DFT results

* C$_2$ILaO$_6$ (C2/c): DFT-r2SCAN S$_{vib}$ at 50 K 22 J/(mol K), S$_{vib}$ at 100 K 69 J/(mol K), S$_{vib}$ at 200 K 151 J/(mol K), S$_{vib}$ at 298 K 211 J/(mol K), S$_{vib}$ at 600 K 341 J/(mol K), S$_{vib}$ at 1000 K 454 J/(mol K)
* Ba$_2$GeSe$_4$ (P2$_1$/m): r²SCAN+rVV10 S$_{vib}$ at 50 K 57.4 J/(mol K), S$_{vib}$ at 100 K 133.7 J/(mol K), S$_{vib}$ at 200 K 236.6 J/(mol K), S$_{vib}$ at 298 K 302.4 J/(mol K), S$_{vib}$ at 600 K 422.1 J/(mol K), S$_{vib}$ at 1000 K 511.0 J/(mol K)
* Sc3SbTe3 (I4132): r²SCAN+rVV10 S$_{vib}$ at 50 K 35.7 J/(mol K), S$_{vib}$ at 100 K 102.9 J/(mol K), S$_{vib}$ at 200 K 203.0 J/(mol K), S$_{vib}$ at 298 K 268.1 J/(mol K), S$_{vib}$ at 600 K 387.1 J/(mol K), S$_{vib}$ at 1000 K 476.0 J/(mol K)
* huntite-type erbium aluminum borate (ErAl3(BO3)4): DFT-r2SCAN S$_{vib}$ at 50 K 10 J/(mol K), S$_{vib}$ at 100 K 42 J/(mol K), S$_{vib}$ at 200 K 136 J/(mol K), S$_{vib}$ at 298 K 236 J/(mol K), S$_{vib}$ at 600 K 484 J/(mol K), S$_{vib}$ at 1000 K 708 J/(mol K)
* Cr$_2$Ni$_3$O$_8$ (C222$_1$): r²SCAN+U S$_{vib}$ at 50 K 8 J/(mol K), S$_{vib}$ at 100 K 43 J/(mol K), S$_{vib}$ at 200 K 139 J/(mol K), S$_{vib}$ at 298 K 225 J/(mol K), S$_{vib}$ at 600 K 417 J/(mol K), S$_{vib}$ at 1000 K 573 J/(mol K)
* Ge$_7$SnTe$_8$ (R3m): r²SCAN+rVV10 S$_{vib}$ at 50 K 126 J/(mol K), S$_{vib}$ at 100 K 318 J/(mol K), S$_{vib}$ at 200 K 566 J/(mol K), S$_{vib}$ at 298 K 720 J/(mol K), S$_{vib}$ at 600 K 997 J/(mol K), S$_{vib}$ at 1000 K 1200 J/(mol K)
* CsTe$_3$TmZn (Cmcm): r²SCAN+rVV10 S$_{vib}$ at 50 K 58.8 J/(mol K), S$_{vib}$ at 100 K 132.6 J/(mol K), S$_{vib}$ at 200 K 226.8 J/(mol K), S$_{vib}$ at 298 K 284.4 J/(mol K), S$_{vib}$ at 600 K 387.6 J/(mol K), S$_{vib}$ at 1000 K 463.8 J/(mol K)
* BiCa$_4$OP (I4mm): DFT-r2SCAN S$_{vib}$ at 50 K 25.2 J/(mol K), S$_{vib}$ at 100 K 77.7 J/(mol K), S$_{vib}$ at 200 K 165.2 J/(mol K), S$_{vib}$ at 298 K 226.1 J/(mol K), S$_{vib}$ at 600 K 343.0 J/(mol K), S$_{vib}$ at 1000 K 430.5 J/(mol K)
* F$_5$MnRb$_2$ (P4/mmm): r²SCAN+U S$_{vib}$ at 50 K 40.8 J/(mol K), S$_{vib}$ at 100 K 100.8 J/(mol K), S$_{vib}$ at 200 K 194.4 J/(mol K), S$_{vib}$ at 298 K 260.8 J/(mol K), S$_{vib}$ at 600 K 390.4 J/(mol K), S$_{vib}$ at 1000 K 490.4 J/(mol K)
* InRbS$_2$ (I4/mcm): r²SCAN+rVV10 S$_{vib}$ at 50 K 22.4 J/(mol K), S$_{vib}$ at 100 K 57.2 J/(mol K), S$_{vib}$ at 200 K 110.4 J/(mol K), S$_{vib}$ at 298 K 146.4 J/(mol K), S$_{vib}$ at 600 K 213.6 J/(mol K), S$_{vib}$ at 1000 K 264.0 J/(mol K)
* LaRbSSe (R3m): r²SCAN+rVV10 S$_{vib}$ at 50 K 24.0 J/(mol K), S$_{vib}$ at 100 K 65.6 J/(mol K), S$_{vib}$ at 200 K 124.4 J/(mol K), S$_{vib}$ at 298 K 162.4 J/(mol K), S$_{vib}$ at 600 K 230.8 J/(mol K), S$_{vib}$ at 1000 K 281.6 J/(mol K)
* O$_2$Sr (C2/c): DFT-r2SCAN S$_{vib}$ at 50 K 5.1 J/(mol K), S$_{vib}$ at 100 K 20.4 J/(mol K), S$_{vib}$ at 200 K 51.3 J/(mol K), S$_{vib}$ at 298 K 74.7 J/(mol K), S$_{vib}$ at 600 K 121.5 J/(mol K), S$_{vib}$ at 1000 K 158.4 J/(mol K) [experiment: O2Sr (I4/mmm): standard entropy 13 cal/(mol K) (single crystal, 298 K)]
* C$_5$H$_9$NO$_2$PbS (P2$_1$): r²SCAN+rVV10 S$_{vib}$ at 50 K 30 J/(mol K), S$_{vib}$ at 100 K 76 J/(mol K), S$_{vib}$ at 200 K 158 J/(mol K), S$_{vib}$ at 298 K 226 J/(mol K), S$_{vib}$ at 600 K 395 J/(mol K), S$_{vib}$ at 1000 K 566 J/(mol K)
* BaBi$_6$O$_{20}$P$_4$ (P-1): DFT-r2SCAN S$_{vib}$ at 50 K 90 J/(mol K), S$_{vib}$ at 100 K 239 J/(mol K), S$_{vib}$ at 200 K 499 J/(mol K), S$_{vib}$ at 298 K 704 J/(mol K), S$_{vib}$ at 600 K 1147 J/(mol K), S$_{vib}$ at 1000 K 1513 J/(mol K)
* C$_4$HgN$_4$Se$_4$Zn (I-4): DFT-r2SCAN S$_{vib}$ at 50 K 91 J/(mol K), S$_{vib}$ at 100 K 189 J/(mol K), S$_{vib}$ at 200 K 333 J/(mol K), S$_{vib}$ at 298 K 437 J/(mol K), S$_{vib}$ at 600 K 640 J/(mol K), S$_{vib}$ at 1000 K 802 J/(mol K)
* FeS$_2$Tl (C2/m): DFT-r2SCAN S$_{vib}$ at 50 K 41.6 J/(mol K), S$_{vib}$ at 100 K 77.2 J/(mol K), S$_{vib}$ at 200 K 128.4 J/(mol K), S$_{vib}$ at 298 K 163.6 J/(mol K), S$_{vib}$ at 600 K 230.4 J/(mol K), S$_{vib}$ at 1000 K 280.4 J/(mol K)
* YIn3S6 (P21/m): DFT-r2SCAN S$_{vib}$ at 50 K 35 J/(mol K), S$_{vib}$ at 100 K 106 J/(mol K), S$_{vib}$ at 200 K 230 J/(mol K), S$_{vib}$ at 298 K 319 J/(mol K), S$_{vib}$ at 600 K 486 J/(mol K), S$_{vib}$ at 1000 K 611 J/(mol K)
* CrFeO$_6$Te (P4$_2$nm): r²SCAN+U S$_{vib}$ at 50 K 3.6 J/(mol K), S$_{vib}$ at 100 K 23.4 J/(mol K), S$_{vib}$ at 200 K 81.0 J/(mol K), S$_{vib}$ at 298 K 137.7 J/(mol K), S$_{vib}$ at 600 K 267.3 J/(mol K), S$_{vib}$ at 1000 K 375.3 J/(mol K)
* In(IO3)3 (R-3): r²SCAN+rVV10 S$_{vib}$ at 50 K 35 J/(mol K), S$_{vib}$ at 100 K 98 J/(mol K), S$_{vib}$ at 200 K 213 J/(mol K), S$_{vib}$ at 298 K 303 J/(mol K), S$_{vib}$ at 600 K 497 J/(mol K), S$_{vib}$ at 1000 K 654 J/(mol K)
* CaMoO$_6$Sb (C2/c): r²SCAN+U S$_{vib}$ at 50 K 12.6 J/(mol K), S$_{vib}$ at 100 K 44.1 J/(mol K), S$_{vib}$ at 200 K 111.6 J/(mol K), S$_{vib}$ at 298 K 171.9 J/(mol K), S$_{vib}$ at 600 K 305.1 J/(mol K), S$_{vib}$ at 1000 K 414.0 J/(mol K)
* GaO (Imm2): DFT-r2SCAN S$_{vib}$ at 50 K 3.0 J/(mol K), S$_{vib}$ at 100 K 11.0 J/(mol K), S$_{vib}$ at 200 K 28.0 J/(mol K), S$_{vib}$ at 298 K 42.0 J/(mol K), S$_{vib}$ at 600 K 72.2 J/(mol K), S$_{vib}$ at 1000 K 96.6 J/(mol K)
* NiO$_6$V$_2$ (C2/m): r²SCAN+U S$_{vib}$ at 50 K 8.1 J/(mol K), S$_{vib}$ at 100 K 36.0 J/(mol K), S$_{vib}$ at 200 K 102.6 J/(mol K), S$_{vib}$ at 298 K 160.2 J/(mol K), S$_{vib}$ at 600 K 289.8 J/(mol K), S$_{vib}$ at 1000 K 397.8 J/(mol K)
* NASICON-type MnO$_{24}$P$_6$Ti$_4$: r²SCAN+U S$_{vib}$ at 50 K 35 J/(mol K), S$_{vib}$ at 100 K 133 J/(mol K), S$_{vib}$ at 200 K 354 J/(mol K), S$_{vib}$ at 298 K 550 J/(mol K), S$_{vib}$ at 600 K 1015 J/(mol K), S$_{vib}$ at 1000 K 1418 J/(mol K)
* Co$_7$In$_{14}$Zr$_9$ (Fm-3m): DFT-r2SCAN S$_{vib}$ at 50 K 129 J/(mol K), S$_{vib}$ at 100 K 408 J/(mol K), S$_{vib}$ at 200 K 837 J/(mol K), S$_{vib}$ at 298 K 1116 J/(mol K), S$_{vib}$ at 600 K 1626 J/(mol K), S$_{vib}$ at 1000 K 2007 J/(mol K)